We ran DFT-r2SCAN on La6CuAg5 (space group Cmmm, orthorhombic) and found that its electrons per atom (filled shells, La 5d) is 2.3, its band centre from the Fermi level (filled shells, La 5d) is -1.73 eV, its electrons per atom (filled shells, La 4f) is 0.2, its band centre from the Fermi level (filled shells, La 4f) is -1.45 eV, its electrons per atom (filled shells, Cu 3d) is 9.7 and its band centre from the Fermi level (filled shells, Cu 3d) is -2.95 eV. We ran DFT-r2SCAN on the (100) surface of MgRh6Al5 (space group Immm, orthorhombic) (MgRh6Al5 termination above MgRh6Al5) and found that its outer atoms move out from slab middle (Mg) is 0.27 Å, its outer atoms move out from slab middle (Rh) is -0.08 Å and its outer atoms move out from slab middle (Al) is 0.00 Å. We ran r2SCAN+rVV10 on Fr2GeOS2 (space group C2/m, monoclinic) and found that its field gradient Vzz (Ge) is 9.83 ×10²¹ V/m², its field gradient's asymmetry (Ge) is 0.38, its quadrupole coupling size (Ge) is 46.6 MHz, its highest NQR line (Ge) is 7.67 MHz, its field gradient Vzz (O) is -9.33 ×10²¹ V/m² and its field gradient's asymmetry (O) is 0.90. When Hg3V2O8 (space group Cmce) is calculated with DFT-HSE06, the calculated least direct gap is 3.43 eV, the density is 6.65 g/cm³ and the energy above competing phases is 1 meV/atom. We ran DFT-r2SCAN on the Gd3Si5/Ge(100) metal-semiconductor junction and found that its interface energy is -0.21 J/m². When Sr3Mg2Cu2Sb4 (space group P-3m1, trigonal) is calculated with r2SCAN with spin–orbit coupling (remark: The undoped crystal's own electrons and holes change the coefficient by 10 μV/K or more up to 10¹⁸ per cm³ at 600 K and up to 10¹⁹ at 900 K, and the second set's often at heavier doping and lower temperature too. Those values hang on the gap, and on giving electrons and holes the same relaxation time. r2SCAN usually makes a gap too narrow. HSE06 gives these bands a gap of 0.60 eV), the undoped Seebeck coefficient (a, 300 K) is 255 μV/K, the undoped Seebeck coefficient (a, 600 K) is 112 μV/K, the undoped Seebeck coefficient (a, 900 K) is 69 μV/K and the undoped Seebeck coefficient (c, 300 K) is 237 μV/K. We ran DFT-r2SCAN on a neutral Cu vacancy (V_Cu) in stannite-type Cu2FeGeS4 (Cu-rich regime) and found that its formation energy is 0.72 eV. When Ba2Au3 (space group Cmcm, orthorhombic) is calculated with DFT-r2SCAN, the formation energy is -0.80 eV per atom. When an O interstitial (O_i) in ilmenite-type ZnTiO3 (space group R-3, rhombohedral) is calculated with the study of a defect (r2SCAN, against HSE06's band edges), the defect's formation energy in mid-gap, under the growth that favours it is 3.05 eV and the interstitial's formation energy in mid-gap, from its element is 1.95 eV. When CdSn2ZnTe4 (space group P-1, triclinic) is calculated with DFT-PBEsol, the volume is 27.7 Å³ per atom. When Zr2TiCo4As4 (space group Pm, monoclinic) is calculated with DFT-HSE06, the calculated band gap is 0.00 eV. We ran DFT-r2SCAN on CaH2P2O7 (space group C2/c, monoclinic) and found that its formation energy is -2.33 eV per atom.